Calculations on V2MnPd8 (space group #12) with r2SCAN+rVV10 yield a magnetic moment per formula unit of 8.16 μB.
With r2SCAN, we obtain for Mn3NTe (space group #221) a magnetic moment per formula unit of 0.00 μB.
With PBE, we obtain for BaMn2S3 (space group #63) a magnetic moment per formula unit of 0.00 μB.
With r2SCAN, we obtain for Dy5Pd2In (space group P212121) (remark: 4f moments left out) a magnetic moment per formula unit of 0.00 μB.
Calculations on CaAgPb (space group #187) with r2SCAN yield a magnetic moment per formula unit of 0.00 μB.
Calculations on niobium monohydride (NbH) (space group #67) with r2SCAN yield a magnetic moment per formula unit of 0.00 μB.
With r2SCAN+rVV10, we obtain for ScZr2Sb (space group #131) (remark: the magnetic order is undecided) a magnetic moment per formula unit of 0.05 μB.
Calculations on ZnGeN2 (space group I-42d) with r2SCAN yield a magnetic moment per formula unit of 0.00 μB.
With r2SCAN+U, we obtain for Cr2UO6 (space group #136) a magnetic moment per formula unit of 6.00 μB.
Calculations on CaCoF6 (space group #2) with r2SCAN+U (remark: the magnetic order is undecided) yield a magnetic moment per formula unit of 0.00 μB.
Calculations on MgGeTe2 (space group #166) with r2SCAN+rVV10 yield a magnetic moment per formula unit of 0.00 μB.
Calculations on Ba2Sc2Te5 (space group #62) with r2SCAN yield a magnetic moment per formula unit of 0.00 μB.
Calculations on Cu2GaS3 (space group #9) with r2SCAN+rVV10 yield a magnetic moment per formula unit of 0.00 μB.
Calculations on SrCu2Zn9 (space group I41/amd) with r2SCAN yield a magnetic moment per formula unit of 0.00 μB.
With HSE06, we obtain for LiNbO3-type zinc tin trioxide (space group #161) a magnetic moment per formula unit of 0.00 μB.
Calculations on cesium aluminum chloride (CsAlCl4) (space group #62) with r2SCAN yield a magnetic moment per formula unit of 0.00 μB.
With r2SCAN+rVV10, we obtain for arsenic(II) sulfide (AsS) (space group #60) a magnetic moment per formula unit of 0.00 μB.
With r2SCAN, we obtain for LiIr2Ga (space group #225) a magnetic moment per formula unit of 0.00 μB.
With AM05, we obtain for Mn4FePtNi4 (space group #99) (remark: another spin order may be lower) a magnetic moment per formula unit of 19.72 μB.
Calculations on ZrNi2Pt (space group #63) with r2SCAN yield a magnetic moment per formula unit of 0.00 μB.
Calculations on ScCo2Sn (space group Fm-3m) with r2SCAN (remark: other calculations of this phase find no net moment) yield a magnetic moment per formula unit of 1.16 μB.
Calculations on Cs3Al11O18 (space group #11) with r2SCAN+rVV10 yield a magnetic moment per formula unit of 0.00 μB.
With r2SCAN+U, we obtain for LiTiF4 (space group I41md) a magnetic moment per formula unit of 1.00 μB.
With r2SCAN, we obtain for Hf5Al2C3 (space group #166) a magnetic moment per formula unit of 0.00 μB.
Calculations on Tl2(OH)Br (space group #11) with r2SCAN+rVV10 yield a magnetic moment per formula unit of 0.00 μB.
Calculations on Na3TcO4 (space group #13) with r2SCAN yield a magnetic moment per formula unit of 2.0 μB.
Calculations on alpha-BaCu2S2 with r2SCAN+rVV10 yield a magnetic moment per formula unit of 0.00 μB.
Calculations on Mg3Hg2Be5F20 (space group I41/amd) with r2SCAN yield a magnetic moment per formula unit of 0.00 μB.
Calculations on Mn2Sb2S5 (space group #12) with r2SCAN+rVV10 yield a magnetic moment per formula unit of 0.00 μB.
Calculations on Ca3GeN3 (space group R-3) with r2SCANh yield a magnetic moment per formula unit of 0.00 μB.
With r2SCAN, we obtain for IrPd4Sb5 (space group C2/c) a magnetic moment per formula unit of 0.00 μB.
With PBE, we obtain for LaCdBiO (space group #129) a magnetic moment per formula unit of 0.00 μB.